Computed values

Within r2SCAN+rVV10, La3AuN in Ima2 is found to have a n(N 2p) per atom summed over filled states of 3.9 and a N 2p-band center vs. EF (occupied states) of -3.04 eV.
Within DFT (r2SCAN), Sr2LaPt4Sn3 in P-4m2 is found to have a n(Sn 5s) per atom summed over filled states of 1.5, a Sn 5s-band center vs. EF (occupied states) of -7.79 eV, a n(Sn 5p) per atom summed over filled states of 3.0 and a Sn 5p-band center vs. EF (occupied states) of -3.09 eV.
Within DFT (r2SCAN), ZrV2Al5 in I4/mmm is found to have a n(Zr 4d) per atom summed over filled states of 3.5, a Zr 4d-band center vs. EF (occupied states) of -2.41 eV, a n(V 3d) per atom summed over filled states of 4.0, a V 3d-band center vs. EF (occupied states) of -1.73 eV, a n(Al 3p) per atom summed over filled states of 2.2 and an Al 3p-band center vs. EF (occupied states) of -3.59 eV.
PdIn6Ga2O8 in Fm-3m was studied in DFT (r2SCAN), where its n(Ga 4s) per atom summed over filled states equals 0.5, its DOS-weighted average of E − E_VBM over occupied Ga 4s states equals -6.76 eV, its n(Ga 4p) per atom summed over filled states equals 0.8, its DOS-weighted average of E − E_VBM over occupied Ga 4p states equals -4.64 eV, its n(O 2p) per atom summed over filled states equals 4.9 and its DOS-weighted average of E − E_VBM over occupied O 2p states equals -3.76 eV.
Within DFT (r2SCAN), HoNiBi in F-43m is found to have a n(Bi 6p) per atom summed over filled states of 3.7 and a DOS-weighted average of E − E_VBM over occupied Bi 6p states of -3.32 eV.
Within DFT (r2SCAN), SrNi9P5 in P63/mmc is found to have a n(Ni 3d) per atom summed over filled states of 8.9, a Ni 3d-band center vs. EF (occupied states) of -2.45 eV, a n(P 3p) per atom summed over filled states of 3.9 and a P 3p-band center vs. EF (occupied states) of -5.18 eV.
CaPt4Zn4 in P42/nmc was studied in DFT (r2SCAN), where its n(Pt 5d) per atom summed over filled states equals 9.3, its Pt 5d-band center vs. EF (occupied states) equals -3.40 eV, its n(Zn 3d) per atom summed over filled states equals 10 and its Zn 3d-band center vs. EF (occupied states) equals -7.49 eV.
Sc2RuCu2 in I4/mmm was studied in DFT (r2SCAN), where its n(Sc 3d) per atom summed over filled states equals 1.9, its Sc 3d-band center vs. EF (occupied states) equals -2.04 eV, its n(Ru 4d) per atom summed over filled states equals 7.6, its Ru 4d-band center vs. EF (occupied states) equals -2.02 eV, its n(Cu 3d) per atom summed over filled states equals 9.7 and its Cu 3d-band center vs. EF (occupied states) equals -3.10 eV.
Within DFT (r2SCAN), Y2RhIrGa4 in Amm2 is found to have a n(Ga 4s) per atom summed over filled states of 1.1, a Ga 4s-band center vs. EF (occupied states) of -6.78 eV, a n(Ga 4p) per atom summed over filled states of 2.2 and a Ga 4p-band center vs. EF (occupied states) of -3.02 eV.
YAu2Si2 in P4/nmm was studied in DFT (r2SCAN), where its n(Y 4d) per atom summed over filled states equals 2.2, its Y 4d-band center vs. EF (occupied states) equals -3.00 eV, its n(Au 5d) per atom summed over filled states equals 9.5, its Au 5d-band center vs. EF (occupied states) equals -6.12 eV, its n(Si 3p) per atom summed over filled states equals 3.1 and its Si 3p-band center vs. EF (occupied states) equals -4.24 eV.
KBiP2S6 in P21 was studied in DFT (r2SCAN), where its n(K 3p) per atom summed over filled states equals 6.0, its DOS-weighted average of E − E_VBM over occupied K 3p states equals -12.54 eV, its n(Bi 6s) per atom summed over filled states equals 2.0, its DOS-weighted average of E − E_VBM over occupied Bi 6s states equals -9.92 eV, its n(Bi 6p) per atom summed over filled states equals 2.1 and its n(P 3p) per atom summed over filled states equals 2.9.
Within DFT (r2SCAN), ThGeO4 in I41/a is found to have a n(Th 6d) per atom summed over filled states of 1.3, a DOS-weighted average of E − E_VBM over occupied Th 6d states of -2.89 eV, a n(Th 5f) per atom summed over filled states of 0.6, a DOS-weighted average of E − E_VBM over occupied Th 5f states of -1.78 eV, a n(Ge 4s) per atom summed over filled states of 0.6 and a DOS-weighted average of E − E_VBM over occupied Ge 4s states of -6.56 eV.
TaNbC in Pnma was studied in DFT (r2SCAN), where its n(Ta 5d) per atom summed over filled states equals 3.8, its Ta 5d-band center vs. EF (occupied states) equals -2.74 eV, its n(Nb 4d) per atom summed over filled states equals 4.0, its Nb 4d-band center vs. EF (occupied states) equals -2.78 eV, its n(C 2p) per atom summed over filled states equals 3.2 and its C 2p-band center vs. EF (occupied states) equals -4.48 eV.
Li2MnIrO6 in C2 was studied in r2SCAN+U, where its n(Mn 3d) per atom summed over filled states equals 4.8, its DOS-weighted average of E − E_VBM over occupied Mn 3d states equals -4.37 eV, its n(Ir 5d) per atom summed over filled states equals 6.1, its DOS-weighted average of E − E_VBM over occupied Ir 5d states equals -5.03 eV, its n(O 2p) per atom summed over filled states equals 4.9 and its DOS-weighted average of E − E_VBM over occupied O 2p states equals -3.36 eV.
Within r2SCAN+rVV10, C18H20MnN4O6S2 in P-1 is found to have a n(N 2p) per atom summed over filled states of 3.1, a DOS-weighted average of E − E_VBM over occupied N 2p states of -5.64 eV, a n(H 1s) per atom summed over filled states of 0.6, a DOS-weighted average of E − E_VBM over occupied H 1s states of -7.29 eV, a n(Mn 3d) per atom summed over filled states of 5.2 and a DOS-weighted average of E − E_VBM over occupied Mn 3d states of -1.88 eV.
Within r2SCAN+rVV10, Cs3Sr2Br2Cl5 in I4/mmm is found to have a n(Cs 5p) per atom summed over filled states of 6.0, a DOS-weighted average of E − E_VBM over occupied Cs 5p states of -6.39 eV, a n(Br 4p) per atom summed over filled states of 5.8, a DOS-weighted average of E − E_VBM over occupied Br 4p states of -0.25 eV, a n(Cl 3p) per atom summed over filled states of 5.8 and a DOS-weighted average of E − E_VBM over occupied Cl 3p states of -1.34 eV.
Within DFT (r2SCAN), Ca4Ag3Au in P4/mmm is found to have a n(Ag 4d) per atom summed over filled states of 9.9, an Ag 4d-band center vs. EF (occupied states) of -5.06 eV, a n(Au 5d) per atom summed over filled states of 9.9 and an Au 5d-band center vs. EF (occupied states) of -4.76 eV.
Within DFT (r2SCAN), KVO2(SeO4)·3H2O in P21 is found to have a n(Se 4p) per atom summed over filled states of 1.4, a DOS-weighted average of E − E_VBM over occupied Se 4p states of -5.44 eV, a n(O 2p) per atom summed over filled states of 4.9 and a DOS-weighted average of E − E_VBM over occupied O 2p states of -2.45 eV.
Within DFT (r2SCAN), Ce2Pd3Ge5 in Ibam is found to have a n(Ge 4s) per atom summed over filled states of 1.4, a Ge 4s-band center vs. EF (occupied states) of -8.90 eV, a n(Ge 4p) per atom summed over filled states of 2.7 and a Ge 4p-band center vs. EF (occupied states) of -3.46 eV.
Within r2SCAN+rVV10, C9H15N9OZn in Cc is found to have a n(N 2p) per atom summed over filled states of 3.3, a DOS-weighted average of E − E_VBM over occupied N 2p states of -4.09 eV, a n(H 1s) per atom summed over filled states of 0.7 and a DOS-weighted average of E − E_VBM over occupied H 1s states of -4.58 eV.
Within DFT (r2SCAN), Zr4SnC2Bi in P-6m2 is found to have a n(Zr 4d) per atom summed over filled states of 3.0, a Zr 4d-band center vs. EF (occupied states) of -2.85 eV, a n(Sn 5s) per atom summed over filled states of 1.5, a Sn 5s-band center vs. EF (occupied states) of -7.58 eV, a n(Sn 5p) per atom summed over filled states of 2.8 and a Sn 5p-band center vs. EF (occupied states) of -2.85 eV.
Within r2SCAN+rVV10, La3Bi2Te in Immm is found to have a n(La 5d) per atom summed over filled states of 2.0, a n(La 4f) per atom summed over filled states of 0.2, a La 4f-band center vs. EF (occupied states) of -1.91 eV, a n(Bi 6s) per atom summed over filled states of 1.6, a Bi 6s-band center vs. EF (occupied states) of -10.85 eV and a n(Bi 6p) per atom summed over filled states of 3.7.
TiNbTe4 in P2/m was studied in r2SCAN+rVV10, where its n(Ti 3d) per atom summed over filled states equals 2.9, its Ti 3d-band center vs. EF (occupied states) equals -2.29 eV, its n(Nb 4d) per atom summed over filled states equals 4.3, its Nb 4d-band center vs. EF (occupied states) equals -2.72 eV, its n(Te 5s) per atom summed over filled states equals 1.8 and its Te 5s-band center vs. EF (occupied states) equals -11.35 eV.
Within r2SCAN+U, BaEuFe2O5 in P4/mmm is found to have a n(Ba 5p) per atom summed over filled states of 5.9, a Ba 5p-band center vs. EF (occupied states) of -12.99 eV, a n(Eu 5d) per atom summed over filled states of 1.1, a Eu 5d-band center vs. EF (occupied states) of -4.62 eV, a n(Eu 4f) per atom summed over filled states of 6.5 and a Eu 4f-band center vs. EF (occupied states) of -0.92 eV.